Computed values

| crystal | space group | theory | remark | result |
|---|---|---|---|---|
| CdZnO2 | Cm | DFT-PBE | - | unit-cell volume 231.2 Å³; number of formula units Z 4 |
| PbThF8 | P21212 | r2SCAN+rVV10 | - | cell volume (Z = 2) 250.4 Å³; volume per atom 12.52 Å³ |
| IrN2 | P21/c | DFT-r2SCAN | - | conventional cell volume 111.0 Å³; number of atoms in the cell 12; volume per atom 9.253 Å³ |
| wurtzite HgSe | P63mc | MACE-MPA-0 (machine-learned potential) | - | cell volume 124.3 Å³; number of atoms in the cell 4; volume per atom 31.08 Å³ |
| Y2Se3 | C2/c | PET-MAD-S 1.6 (machine-learned potential) | - | cell volume (20 atoms) 576.7 Å³; volume per atom 28.83 Å³ |
| RuSb | Pnma | DFT-r2SCAN | - | volume of the conventional unit cell (8 atoms) 148.0 Å³; volume per atom 18.50 Å³ |
| InBi | P-6m2 | HISS+SOC | - | volume of the unit cell 59.66 Å³; number of atoms in the cell 2 |
| InClBr2 | C2 | HSE06+D3 | - | unit cell volume (Z = 4) 499.0 Å³ |
| TiTaIr2 | Pm | SevenNet-l3i5 (machine-learned potential) | doubtful | cell volume V (Z = 1) 63.08 Å³; volume per atom 15.77 Å³ |
| 1T-TiS2 | P-3m1 | GFN1-xTB (tight binding) | doubtful: it relaxed to a cell whose proportions differ from the given one's by over 8% | volume of the conventional unit cell (Z = 1) 51.96 Å³ |
| Tl4TiO4 | Pnma | r2SCAN+rVV10 | - | conventional cell volume (Z = 4) 830.9 Å³ |
| Li4MgNi3O8 | P2/c | r2SCAN+U | - | unit cell volume (Z = 2) 267.2 Å³; volume per atom 8.350 Å³ |